First-principles data

r2SCAN meta-GGA gives CsNaTcF6 (P-31c) an E above hull of 27 meV/atom, an atomization energy per atom of 4.29 eV per atom and a density ρ of 3.36 g cm⁻³.
r²SCAN+SOC predicts that monoclinic Ca2Zn2As3 (No. 12) (remark: The undoped crystal's own electrons and holes change the coefficient by 10 μV/K or more up to 10¹⁸ per cm³ at 600 K and up to 10¹⁹ at 900 K, and the second set's often at heavier doping and lower temperature too. Those values hang on the gap, and on giving electrons and holes the same relaxation time. r2SCAN usually makes a gap too narrow. HSE06 gives these bands a gap of 0.80 eV) has a σ/τ in the direction of maximum conductivity at zero doping and T = 300 K of 0.00040 ×10¹⁸ per Ω m s, a σ/τ in the direction of maximum conductivity at zero doping and T = 600 K of 0.12 ×10¹⁸ per Ω m s, a σ/τ in the direction of maximum conductivity at zero doping and T = 900 K of 1.0 ×10¹⁸ per Ω m s, an undoped electrical conductivity over relaxation time along the second principal axis at room temperature of 0.00022 ×10¹⁸ per Ω m s, an undoped electrical conductivity over relaxation time along the second principal axis at 600 K of 0.062 ×10¹⁸ per Ω m s and an undoped electrical conductivity over relaxation time along the second principal axis at 900 K of 0.46 ×10¹⁸ per Ω m s.